r2SCAN gives Ca₂Ni₁₂Cu₅ in R3̄m, No. 166 a Bader partial charge averaged over Ca sites of 1.37 e, a Bader partial charge averaged over Ni sites of -0.20 e and a Bader partial charge averaged over Cu sites of -0.07 e.
r²SCAN+U predicts that ZnNiF₅ in C2/c, No. 15 has a Bader partial charge averaged over Zn sites of 1.59 e, a Bader partial charge averaged over Ni sites of 1.77 e and a Bader partial charge averaged over F sites of -0.67 e.
r2SCAN gives MgCu₄As₂ in P4₂/mnm, No. 136 a Bader partial charge averaged over Mg sites of 1.66 e, a Bader partial charge averaged over Cu sites of 0.12 e and a Bader partial charge averaged over As sites of -1.07 e.
r²SCAN+rVV10 predicts that FeV₂Se₅ in Cmcm, No. 63 has a Bader partial charge averaged over Fe sites of 0.73 e, a Bader partial charge averaged over V sites of 1.36 e and a Bader partial charge averaged over Se sites of -0.69 e.
r²SCAN+rVV10 predicts that Ba₂PtAs₂ in C2/m, No. 12 has a Bader partial charge averaged over Ba sites of 1.30 e, a Bader partial charge averaged over Pt sites of -0.86 e and a Bader partial charge averaged over As sites of -0.87 e.
r²SCAN+rVV10 gives C₉H₈N₂S in P4₃, No. 78 a Bader partial charge averaged over C sites of 0.12 e, a Bader partial charge averaged over H sites of 0.17 e, a Bader partial charge averaged over N sites of -1.31 e and a Bader partial charge averaged over S sites of 0.21 e.
r2SCAN gives NaCu2TaS4 in Ama2 a Bader partial charge averaged over Na sites of 0.91 e, a Bader partial charge averaged over Cu sites of 0.48 e, a Bader partial charge averaged over Ta sites of 1.94 e and a Bader partial charge averaged over S sites of -0.95 e.
r2SCAN gives YHf3Fe8 in R3m a Bader partial charge averaged over Y sites of 1.43 e, a Bader partial charge averaged over Hf sites of 1.25 e and a Bader partial charge averaged over Fe sites of -0.65 e.